Computed values

crystal & symmetry & theory & incompressibility [GPa] \\
\hline
PtV$_{2}$N & P6$_{3}$/mmc, #194 & r2SCAN & 234 \\
Al$_{2}$BP$_{3}$ & P3m1, #156 & PET-OMAD-S (machine-learned potential) & 97 \\
AlZrPt$_{2}$ & P6$_{3}$/mmc, #194 & r2SCAN & 192 \\
In4P3As & I-42m & LDA & 69 \\
TaPaRb$_{2}$O$_{6}$ & Fm$\bar{3}$m, #225 & r²SCAN+U & 170 \\
HgMgS$_{2}$ & P$\bar{4}$m2, #115 & PET-MAD-S 1.6 (machine-learned potential) & 57 \\
Rh$_{3}$Gd & R$\bar{3}$m, #166 & r2SCAN & 176 \\
NbTa$_{3}$ & Fm$\bar{3}$m, #225 & PBE & 190 \\